Computed values

GLLB-SC run on zinc oxide, (0001)-plane biaxial strain: -1.5% finished: calculated lowest direct band-gap energy E_dir = 2.299 eV [lab value: unstrained ZnO (P63mc): band gap = 3.35 eV (300 K)]
rev-vdW-DF2 run on cadmium hafnium titanium oxide (Cd₂HfTiO₆) in R3 finished: calculated lowest direct band-gap energy E_dir = 2.505 eV